First-principles data

MoPd2 (#71) by r2SCAN -> density 11.51 g/cm³, mean distance to the nearest neighbour 2.727 Å, lattice constant a 2.743 Å, lattice constant b 3.956 Å, lattice constant c 8.215 Å, mean distance from the Mo site to its 12 nearest neighbours 2.758 Å
Hf5Co2Au (I4/mcm) by r2SCAN -> volume 18.3 Å³ per atom